Simulation summary

When AgF₅Se (P4) is calculated with rev-vdW-DF2, the unit cell volume (7 atoms) is 151.8 Å³ and the volume per atom is 21.68 Å³.
We ran DFT-PBEsol on CoGe₂Hf₂Pd (P3m1) and found that its unit cell volume is 96.32 Å³, its number of formula units Z is 1 and its volume per atom is 16.05 Å³.
When AcNpO4 (C2/c) is calculated with DFT (r2SCAN), the cell volume is 377.0 Å³, the number of atoms in the cell is 24 and the volume per atom is 15.71 Å³.
When CuPo (F4̄3m) is calculated with hybrid DFT (HSE06), the cell volume (Z = 4) is 222.9 Å³.
We ran DFT (r2SCAN) on CsRb2TlCl6 (R3) and found that its conventional cell volume (hexagonal axes) is 1125 Å³ and its number of formula units Z is 3.
We ran hybrid DFT (HSE06) on LaCuOS (P4/nmm) and found that its cell volume V is 135.8 Å³ and its number of formula units Z is 2.
When Ge₆WZr₂ (C222) is calculated with DFT-PBEsol, the volume of the unit cell (Z = 2) is 298.6 Å³.
When B2 CoFe is calculated with DFT-PBEsol, the conventional cell volume (2 atoms) is 21.99 Å³.
We ran DFT (r2SCAN) on Al₃GaSc₂ (Pmm2) and found that its unit cell volume is 107.8 Å³ and its number of formula units Z is 1.
We ran DFT-PBEsol on BrClI₄Rb₂W (I4mm) and found that its unit cell volume (Z = 2) is 640.1 Å³.
When Fe₃Ga₂ (R3̄m) is calculated with PET-OMat-S (machine-learned potential), the cell volume (hexagonal axes) is 189.8 Å³ and the number of atoms in the cell is 15.
When Ni4Ag3 (I4/mmm) is calculated with EAM (force field), the volume of the conventional unit cell is 196.2 Å³, the number of formula units Z is 2 and the volume per atom is 14.01 Å³.
When Ba₃CaFe₂Se₉ (P3m1) is calculated with hybrid DFT (HSE06) (remark: not the ground state), the volume of the unit cell is 426.7 Å³, the number of atoms in the cell is 15 and the volume per atom is 28.45 Å³.
When Si2Ge (P43212) is calculated with PET-OMAD-S (machine-learned potential), the volume of the conventional unit cell (12 atoms) is 219.0 Å³.
When ordered Ge₀.₂₅Sn₀.₇₅O (Cm) is calculated with rev-vdW-DF2, the cell volume is 273.9 Å³ and the number of atoms in the cell is 16.
We ran DFT-PBEsol on Ir₂NbO₈W (Pm) and found that its unit cell volume (12 atoms) is 132.7 Å³ and its volume per atom is 11.05 Å³.
We ran DFT (r2SCAN) on Cl₄Gd₂O (P2₁/m) and found that its conventional cell volume is 324.0 Å³ and its number of atoms in the cell is 14.
We ran DFT-PBEsol on PbSSeSn (R3m) and found that its unit cell volume (hexagonal axes) is 311.7 Å³, its number of formula units Z is 3 and its volume per atom is 25.98 Å³.
When Ag₂GeS₃ (Cmc2₁) is calculated with SOGGA, the unit cell volume (24 atoms) is 509.1 Å³ and the volume per atom is 21.21 Å³.
When δ′-NNb (P6₃/mmc) is calculated with DFT (LDA), the volume of the conventional unit cell is 40.62 Å³ and the number of formula units Z is 2.
When AsGa is calculated with DFT-PBE, the unit cell volume (Z = 4) is 189.8 Å³.
We ran r²SCAN+rVV10 on Ba₂Cd₂O₂SSe (P3m1) and found that its unit-cell volume is 193.8 Å³ and its number of atoms in the cell is 8.
When ScTi2B6 (P6/mmm) is calculated with PET-OMat-S (machine-learned potential), the volume of the unit cell is 81.16 Å³ and the number of formula units Z is 1.
We ran rev-vdW-DF2 on Mo₃SSe₅ (Cm) and found that its conventional cell volume is 361.0 Å³, its number of atoms in the cell is 18 and its volume per atom is 20.06 Å³.